Computed values

With r²SCAN, quasi-harmonic to first order, at constant pressure, with the electrons' part, if any, we obtain for Au2InRh in P4/mmm, tetragonal a heat capacity at constant pressure at 300 K (r2SCAN) of 101.6 J/(mol K).

Calculations on Co3NiSn3Zr3 in P3m1, trigonal (double counting: fixed, bands: r2scan, kelvin: 600) with r²SCAN+DMFT at 600 K with a fixed double counting yield a percentage of magnetic-ion-derived states at the poorer edge of the DMFT gap Eg, reported as 0 if Eg is zero or set by a wide band of 0.00 % and an electronic heat capacity coefficient by DMFT of 61 mJ/(mol K²).

With r²SCAN+rVV10, we obtain for MnPS3 in C2/m, monoclinic a heat capacity at 50 K and constant volume of 24.0 J/(mol K), a heat capacity at 100 K and constant volume of 58.5 J/(mol K), a heat capacity at 200 K and constant volume of 92.5 J/(mol K), a heat capacity at 298 K and constant volume of 106.5 J/(mol K), a heat capacity at 600 K and constant volume of 119.5 J/(mol K) and a heat capacity at 1000 K and constant volume of 122.5 J/(mol K).

When Mg2O4Si (Pnma) is measured, the heat capacity is 118.49 J/(mol K) (forsterite, 298 K). Calculations on forsterite (Mg2O4Si) with DFT-r2SCAN yield a heat capacity at 50 K and constant volume of 5.6 J/(mol K), a heat capacity at 100 K and constant volume of 32.2 J/(mol K), a heat capacity at 200 K and constant volume of 85.4 J/(mol K), a heat capacity at 298 K and constant volume of 116.9 J/(mol K), a heat capacity at 600 K and constant volume of 154.7 J/(mol K) and a heat capacity at 1000 K and constant volume of 166.6 J/(mol K).

When SiO2 (quartz, P3121) at ambient pressure is measured, the standard entropy is 42.1 J/(mol K) (298 K). With DFT-r2SCAN, we obtain for α-quartz SiO2 in P3221 (at 3 GPa) a S(298.15 K) of 39.93 J/(mol K).

Calculations on Cs2Ir3NpO12 in R-3m, rhombohedral with DFT-r2SCAN yield a hull distance of 6 meV atom⁻¹, a cohesive energy per atom of 4.95 eV/atom, a density of states at the Fermi energy of 0.33 per eV per atom, an unrenormalised electronic heat capacity coefficient of 13.9 mJ/(mol K²), a ρ of 7.63 g cm⁻³ and a DFT+SOC formation energy of -1.589 eV/atom.

With DFT-r2SCAN, we obtain for Ag4Ba3Mg2 in C2/m, monoclinic a hull distance of 34 meV atom⁻¹, a cohesive energy per atom of 2.54 eV/atom, a density of states at the Fermi energy of 0.70 per eV per atom, an unrenormalised electronic heat capacity coefficient of 14.94 mJ/(mol K²) and a ρ of 5.34 g cm⁻³.

Calculations on Ag2SSe2Sn in Cmc2_1, orthorhombic (element: Ag) with r²SCAN+rVV10, harmonic, at constant volume yield a r²SCAN-calculated harmonic lattice heat capacity Cv at 298 K of 142.8 J/(mol K).

Calculations on F6Rb2Zr in P-3m1, trigonal with DFT-r2SCAN yield a vibrational entropy at 50 K of 47.7 J/(mol K), a vibrational entropy at 100 K of 122.4 J/(mol K), a vibrational entropy at 200 K of 230.4 J/(mol K), a vibrational entropy at 298 K of 306.0 J/(mol K), a vibrational entropy at 600 K of 452.7 J/(mol K) and a vibrational entropy at 1000 K of 565.2 J/(mol K).

With r²SCAN+rVV10, we obtain for glassy Zn23.9Sn10.3Ga8.5O57.3 (remark: a learned potential made the glass) a vibrational entropy at 300 K of 2.60 k_B per atom and a vibrational zero-point energy of 63.6 meV atom⁻¹.

Calculations on Cr5GaIr6 in Immm, orthorhombic with DFT-r2SCAN yield a hull distance of 0.0 meV atom⁻¹, a cohesive energy per atom of 5.54 eV/atom, a density of states at the Fermi energy of 0.87 per eV per atom, an unrenormalised electronic heat capacity coefficient of 24.6 mJ/(mol K²), a ρ of 15 g cm⁻³ and a DFT+SOC formation energy of -0.283 eV/atom.

Calculations on InLa12Pd5 in Immm, orthorhombic with DFT-r2SCAN yield a hull distance of 17 meV atom⁻¹, a cohesive energy per atom of 4.45 eV/atom, a density of states at the Fermi energy of 0.91 per eV per atom, an unrenormalised electronic heat capacity coefficient of 38.7 mJ/(mol K²) and a ρ of 6.89 g cm⁻³.

Calculations on Sn2H3CPO3Cl2 in P-1 with r²SCAN+rVV10 yield a vibrational entropy at 50 K of 42 J/(mol K), a vibrational entropy at 100 K of 104 J/(mol K), a vibrational entropy at 200 K of 202 J/(mol K), a vibrational entropy at 298 K of 274 J/(mol K), a vibrational entropy at 600 K of 425 J/(mol K) and a vibrational entropy at 1000 K of 553 J/(mol K).

Calculations on Be15Ge16P32Pb in P-4, tetragonal with r²SCAN, harmonic, at constant volume yield a r²SCAN-calculated harmonic lattice heat capacity Cv at 298 K of 1280 J/(mol K).

With r²SCAN+rVV10, we obtain for Ca2Se4Si in Pnma, orthorhombic a heat capacity at 50 K and constant volume of 56.7 J/(mol K), a heat capacity at 100 K and constant volume of 108.5 J/(mol K), a heat capacity at 200 K and constant volume of 148.4 J/(mol K), a heat capacity at 298 K and constant volume of 161.0 J/(mol K), a heat capacity at 600 K and constant volume of 170.8 J/(mol K) and a heat capacity at 1000 K and constant volume of 173.6 J/(mol K).

Calculations on rock-salt AsSn in Fm-3m, cubic with DFT-PBEsol yield an isotropically averaged linear thermal expansion coefficient (TEC) at 300 K of 16.36 ppm/K, a Grüneisen parameter at 300 K of 2.079, a heat capacity at constant pressure (300 K) of 50.68 J/(mol K) and a S(298.15 K) of 84.74 J/(mol K).

With DFT-r2SCAN, we obtain for Sr2HfIrO6 in Fm-3m a hull distance of 14 meV atom⁻¹, a cohesive energy per atom of 6.15 eV/atom, a density of states at the Fermi energy of 0.31 per eV per atom, an unrenormalised electronic heat capacity coefficient of 7.2 mJ/(mol K²), a ρ of 8.18 g cm⁻³ and a DFT+SOC formation energy of -2.753 eV/atom.

Calculations on Ag4Al2ScTi in P4/mmm, tetragonal with DFT-r2SCAN yield a hull distance of 90 meV atom⁻¹, a cohesive energy per atom of 3.63 eV/atom, a density of states at the Fermi energy of 0.30 per eV per atom, an unrenormalised electronic heat capacity coefficient of 5.68 mJ/(mol K²) and a ρ of 7.06 g cm⁻³.

With DFT-r2SCAN, we obtain for Sc4CoCu in P4/mmm a hull distance of 20 meV atom⁻¹, a cohesive energy per atom of 4.30 eV/atom, a density of states at the Fermi energy of 0.62 per eV per atom, an unrenormalised electronic heat capacity coefficient of 8.70 mJ/(mol K²) and a ρ of 4.28 g cm⁻³.

Calculations on AlAuCu2Zn in P2_1/m, monoclinic with DFT-r2SCAN yield a hull distance of 89 meV atom⁻¹, a cohesive energy per atom of 3.41 eV/atom, a density of states at the Fermi energy of 0.30 per eV per atom, an unrenormalised electronic heat capacity coefficient of 3.55 mJ/(mol K²), a ρ of 9.21 g cm⁻³ and a DFT+SOC formation energy of -0.168 eV/atom.

With DFT-r2SCAN, we obtain for B3Pd7 in P6_3mc, hexagonal a hull distance of 26 meV atom⁻¹, a cohesive energy per atom of 4.97 eV/atom, a density of states at the Fermi energy of 0.35 per eV per atom, an unrenormalised electronic heat capacity coefficient of 8.3 mJ/(mol K²) and a ρ of 10.47 g cm⁻³.

Calculations on BaHg4 in I4/mmm, tetragonal with DFT-r2SCAN yield a hull distance of 0.0 meV atom⁻¹, a cohesive energy per atom of 1.22 eV/atom, a density of states at the Fermi energy of 0.41 per eV per atom, an unrenormalised electronic heat capacity coefficient of 4.80 mJ/(mol K²), a ρ of 10.86 g cm⁻³ and a DFT+SOC formation energy of -0.464 eV/atom.

Calculations on CaSi2 in P4_332, cubic with PET-OMAD-S (machine-learned potential) yield a lowest q = 0 optical phonon frequency ν_opt (minus sign if imaginary) of 62.60 1/cm, an isotropically averaged linear thermal expansion coefficient (TEC) at 300 K of 10.67 ppm/K, a Grüneisen parameter at 300 K of 1.252, a heat capacity at constant pressure (300 K) of 66.54 J/(mol K) and a S(298.15 K) of 82.02 J/(mol K).

Calculations on Co3CuHf4 in Pmm2, orthorhombic with DFT-r2SCAN yield a hull distance of 97 meV atom⁻¹, a cohesive energy per atom of 5.70 eV/atom, a density of states at the Fermi energy of 0.68 per eV per atom, an unrenormalised electronic heat capacity coefficient of 12.88 mJ/(mol K²), a ρ of 12.35 g cm⁻³ and a DFT+SOC formation energy of -0.267 eV/atom.

Calculations on Co6NiY12 in Im-3, cubic with DFT-r2SCAN yield a hull distance of 94 meV atom⁻¹, a cohesive energy per atom of 4.36 eV/atom, a density of states at the Fermi energy of 0.81 per eV per atom, an unrenormalised electronic heat capacity coefficient of 36.1 mJ/(mol K²) and a ρ of 5.50 g cm⁻³.

With DFT-r2SCAN, we obtain for LaZnAsN in P63mc a hull distance of 88 meV atom⁻¹, a cohesive energy per atom of 4.13 eV/atom, a density of states at the Fermi energy of 0.85 per eV per atom, an unrenormalised electronic heat capacity coefficient of 8.00 mJ/(mol K²) and a ρ of 5.95 g cm⁻³.

With DFT-r2SCAN, we obtain for ordered Ba1.5Ca1.5Ag2 in Amm2, orthorhombic a hull distance of 26 meV atom⁻¹, a cohesive energy per atom of 2.60 eV/atom, a density of states at the Fermi energy of 0.79 per eV per atom, an unrenormalised electronic heat capacity coefficient of 9.25 mJ/(mol K²) and a ρ of 4.60 g cm⁻³.

With r²SCAN, quasi-harmonic to first order, at constant pressure, with the electrons' part, if any, we obtain for Hf2ZrC3 in P-3m1 a heat capacity at constant pressure at 300 K (r2SCAN) of 114.6 J/(mol K).

Calculations on AsB2Sb in R3m, rhombohedral with DFT-PBEsol yield a S(298.15 K) of 73.24 J/(mol K).

With DFT-r2SCAN, we obtain for Al3Ir2Y in P6/mmm, hexagonal a hull distance of 87 meV atom⁻¹, a cohesive energy per atom of 5.76 eV/atom, a density of states at the Fermi energy of 0.39 per eV per atom, an unrenormalised electronic heat capacity coefficient of 5.58 mJ/(mol K²), a ρ of 8.99 g cm⁻³ and a DFT+SOC formation energy of -0.893 eV/atom.

With DFT-r2SCAN, we obtain for FeMg2Rh4Ti in P4/mmm, tetragonal a hull distance of 14 meV atom⁻¹, a cohesive energy per atom of 4.93 eV/atom, a density of states at the Fermi energy of 0.20 per eV per atom, an unrenormalised electronic heat capacity coefficient of 3.84 mJ/(mol K²) and a ρ of 8.26 g cm⁻³.

With r²SCAN+rVV10, we obtain for amorphous Hf54Si24Al11Mg11 oxide (remark: a learned potential made the glass) a vibrational entropy at 300 K of 2.14 k_B per atom and a vibrational zero-point energy of 79.6 meV atom⁻¹.